Simulation summary

When CaAl4Si2O10(OH)2 (Cc) is measured, the formation enthalpy is -6217.5 kJ/mol, or -3.0686 eV/atom (margarite, 298.15 K). DFT (r2SCAN) gives CaAl4Si2O10(OH)2 in Cc an E_form of -2.96 eV/atom.
DFT (r2SCAN) predicts that cubic HfZrMoPd in F-43m, cubic has a Fermi-level DOS projected onto Hf 5d orbitals (per eV per Hf atom) of 0.35, a Fermi-level DOS projected onto Zr 4d orbitals (per eV per Zr atom) of 0.39, a Fermi-level DOS projected onto Mo 4d orbitals (per eV per Mo atom) of 0.37 and a Fermi-level DOS projected onto Pd 4d orbitals (per eV per Pd atom) of 0.27.
DFT (r2SCAN) gives Ti6FeSb2 in P-62m a reflectance trough wavelength of 510 nm and a minimum reflectance of the dip of 47 %.
PBEsol+DMFT gives tetragonal Fe3Co3Ni2 in P4mm, tetragonal a largest paramagnetic-state d-shell local moment at long times of 2.365 μB and a maximum short-time (τ = 0) d-shell moment of 2.645 μB.
r2SCAN+SOC gives rhombohedral NbCr2C2 in R-3m, rhombohedral (+1.5% uniaxial strain along [1-100]) a mean atomic volume of 10.6 Å3/atom.
DFT (r2SCAN) gives tetragonal Ba3Si4 in P42/mnm, tetragonal a modulus of rigidity of 19.7 GPa, an E of 49.9 GPa, a Poisson's ratio of 0.27, a volumetric mass density of 3.97 g/cc, a bulk modulus B of 35.6 GPa and a universal anisotropy index A^U of 0.27.
DFT (r2SCAN) gives tetragonal Ca2YPt in P4mm, tetragonal a worst-axis resistivity scaling figure of merit ρ_0 × λ of 20.7 ×10⁻¹⁶ Ω m².
r2SCAN with HSE06 band edges gives a substitutional Si impurity at the B site in rhombohedral Ba2Mg(BO3)2 in R-3m, rhombohedral a luminescence band width at 300 K for capture of a hole by the defect with charge 0 of 0.91 eV.